DFT results

tetragonal Eu1 Ni2 P2 (I4/mmm) by DFT-r2SCAN → CIELAB lightness L* 74, a* coordinate in CIELAB color space -1, yellowness (b*) 3, chroma (C*_ab) 3
tetragonal Al4 Sr1 Zn3 (P4/mmm) by DFT-r2SCAN → intensity reflection coefficient at 450 nm 64 %, intensity reflection coefficient at 550 nm 58 %, intensity reflection coefficient at 633 nm 55 %, intensity reflection coefficient at 650 nm 53 %
Ni4AlGe3 (R3) by DFT-r2SCAN → degree of current spin polarization (negative when minority-spin dominated) 0.00 %, smallest principal plasma frequency 2.59 eV, maximum plasma frequency over all directions 3.19 eV, ρλ product 19.2 10⁻¹⁶ Ω m², ρ × λ (best axis) 17.6 10⁻¹⁶ Ω m², (ρλ)_max (worst axis) 23.3 10⁻¹⁶ Ω m²
orthorhombic N4 Ti3 (Pnma) by DFT-PBEsol (remark: without LO-TO splitting) → top zone-centre optical mode 789 cm⁻¹
rhombohedral Au2 Ir3 (R-3m) by DFT-PBEsol → theoretical band-gap energy 0.00 eV
tetragonal Hf1 Pd3 Pt6 Zr2 (P4/mmm), spin-orbit: if heavy by the Boltzmann equation for a metal (on r2SCAN's electron-phonon coupling, with PBEsol's spin-orbit correction) → ρ_ph(300 K) from r2SCAN with any SOC correction 15.17 micro-ohm cm, electrical resistivity due to phonon scattering at 300 K in the direction of highest conductivity (r²SCAN plus any spin-orbit coupling correction) 14.98 micro-ohm cm, resistivity anisotropy ρ_max/ρ_min (r2SCAN, with any spin-orbit correction) 1.04, electron mean free path at 300 K 60.4 nm, τ_Drude (300 K, r2SCAN, SOC-corrected where applicable) 75.5 fs, r2SCAN square-wire resistivity ρ (w = 8 nm, T = 300 K, any SOC correction included) 56.5 micro-ohm cm
W2SeS3 (Pm), W vacancy, site 1b at 0.49 0.5 1.0, in the growth that favours it most by r2SCAN+rVV10 with HSE06 band edges (remark: further charges may be stable) → E_form (E_F at midgap) 4.03 eV
monoclinic As6 Cr1 Fe2 (P2/m) by DFT-r2SCAN → fraction of the positive contribution to thermal expansion canceled by modes with negative Grüneisen parameters at 300 K (r2SCAN) 0.00 %, direction-averaged CLTE at 300 K (full QHA with r2SCAN) 11.7 ppm/K
hexagonal Nb1 S2 Se2 Sn1 (P-6m2), under an applied pressure of 2 GPa by TPSS → DOS within ~0.2 eV of E_F 0.553 states/eV per atom
tetragonal Au1 Ge1 La2 (P4/mmm) by DFT-HSE06 → DOS within ~0.2 eV of E_F 0.617 states/eV per atom, ⟨v_F⟩ 4.516 10⁵ m/s
Mg2Ir5CuB2 (P4/mbm) by DFT-r2SCAN → CIELAB lightness L* 74, a* coordinate in CIELAB color space 3, yellowness (b*) 1, chroma (C*_ab) 4
alpha-Ni2P2O7 (P21/c) by r2SCAN+U → ρ_calc 4.09 g cm⁻³, decomposition energy (negative if stable) -12 meV/atom [experiment: Ni2P2O7 (β, C2/m): density = 4.1698 g/cm³ (single crystal, 853 K, X-ray density, high-temperature Weissenberg X-ray)]
PtSeS/Mo0.75W0.25Te2 heterobilayer by r2SCAN+rVV10 → interface binding energy 16.09 meV Å⁻², interlayer spacing 3.575 angstrom, interface dipole energy 0.215 eV
chalcopyrite CuGaS2 by derived from AMSET without the carriers' screening of phonons (r2SCAN's bands fitted to HSE06's, with spin-orbit coupling), and from the phonons' Boltzmann equation (r2SCAN+rVV10) → ZT_max (n-type, T = 600 K, κ_ph scaled from 300 K) 0.064
SiO2(101) [I-42d] deposited on tetragonal SnO2(101), coincidence cell 2 by r2SCAN+rVV10 → shortest interfacial contact distance 1.68 angstrom
zincblende GaAs (F-43m), nitrogen–boron complex (N_As–B_Ga) by DFT-r2SCAN → binding energy of the complex for B_Ga^{0} + N_As^{0} ⇌ (B_Ga-N_As)^{0} (energy cost of separating the pair) -0.59 eV